First-principles data

HSEsol predicts that CsCu<sub>2</sub>Cl<sub>3</sub> (Cmcm, #63) has a net magnetic moment per f.u. of 0.00 μ_B.
r2SCAN predicts that ZnSc<sub>3</sub>N<sub>2</sub> (P6<sub>3</sub>/mmc, #194) has a net magnetic moment per f.u. of 0.2 μ_B.
r2SCAN gives CePt<sub>2</sub>Sn (P6<sub>3</sub>/mmc, #194) a net magnetic moment per f.u. of 0.00 μ_B.
r2SCAN+U gives quadruple perovskite CeCu3Fe4O12 (Im-3) a net magnetic moment per f.u. of 0.00 μ_B.
r2SCAN predicts that Cu2TiO3 (C2/m) has a net magnetic moment per f.u. of 0.00 μ_B.
SOGGA11 predicts that Cu<sub>4</sub>CrTe<sub>3</sub>Se (Cm, #8) (remark: another spin order may be lower) has a net magnetic moment per f.u. of 2.00 μ_B.
r2SCAN predicts that ScZrN (P3m1, #156) has a net magnetic moment per f.u. of 0.25 μ_B.
PBEsol predicts that U<sub>2</sub>Pd<sub>2</sub>Sn (P4/mbm, #127) (remark: other calculations of this phase find no net moment) has a net magnetic moment per f.u. of 4.15 μ_B.
r2SCAN predicts that RbTiTe<sub>2</sub> (R3m, #160) (remark: the magnetic order is undecided) has a net magnetic moment per f.u. of 0.00 μ_B.
r2SCAN+rVV10 gives LiWO<sub>3</sub> (R3c, #161) a net magnetic moment per f.u. of 0.00 μ_B.
r2SCAN gives Ti3Cu (P4/mmm) a net magnetic moment per f.u. of 4.13 μ_B.
r2SCAN+rVV10 gives Rb2U2ZrS6 (C2/m) a net magnetic moment per f.u. of 6.00 μ_B.
LDA gives CoF2 (P42/mnm) a net magnetic moment per f.u. of 0.00 μ_B.
PBEsol predicts that Y3NpH8 (Pm-3m) (remark: not the ground state) has a net magnetic moment per f.u. of 3.92 μ_B.
PBEsol+SOC gives Ba<sub>2</sub>SrRuSe<sub>6</sub> (R-3, #148) (remark: another spin order may be lower) a net magnetic moment per f.u. of 2.03 μ_B.
HSE06 predicts that ZrSn<sub>2</sub>O<sub>4</sub> (P2<sub>1</sub>/c, #14) has a net magnetic moment per f.u. of 0.00 μ_B.